First-principles data

Compound & Space group & Case & Theory & Result \\
\hline
Zn4(C2O4)(PO4)2·2H2O & P2_1/c & - & r2SCAN+rVV10 & m*h,a 2.3 mₑ; hole effective mass mh* normal to the (001) plane 6.3 mₑ; b-axis hole mass mh,b 12 mₑ \\
Sr2Ca3Mg3 & Immm & - & r²SCAN & distance between the nearest calcium and magnesium atoms 3.37 angstrom; distance between the nearest strontium and magnesium atoms 3.54 angstrom \\
ZrTi2SnS8 & C2/m & +1.5% shear deformation between [010] and [001] & r²SCAN & mean nearest-neighbour (NN) spacing 2.467 angstrom; d_min(S–first shell) 2.444 angstrom; maximum first-shell S–neighbour separation r_max 2.576 angstrom \\
Ag5Zn4 & I4/mmm & - & r²SCAN & number of electrons in occupied 4d states per Ag atom 9.9; EF-referenced center of mass of the occupied Ag 4d partial DOS -5.18 eV; number of electrons in occupied 3d states per Zn atom 10; EF-referenced center of mass of the occupied Zn 3d partial DOS -7.79 eV \\
Ca2RhN2 & I4/mmm & - & r²SCAN & unscreened Drude ħω_p 2.37 eV; minimum Drude plasma frequency over polarization directions 1.68 eV; lowest bulk plasmon energy 11.94 eV; total solar absorptance of an opaque surface 59 %; daylight transmittance of a 10 nm film 31 %; hyperbolic spectral bandwidth Δ(ħω) 0.51 eV \\
Cu2Te2Se5 & C2/m & - & r2SCAN+rVV10 & spectral reflectance R(λ) at 450 nm 49 %; spectral reflectance R(λ) at 550 nm 51 %; spectral reflectance R(λ) at 633 nm 51 %; spectral reflectance R(λ) at 650 nm 51 % \\
Sc2C & P-3m1 & - & r²SCAN & volume per atom 18.1 Å3/atom \\
CdBeSeTe & R3m & - & HSE06 & volume per atom 25.6 Å3/atom \\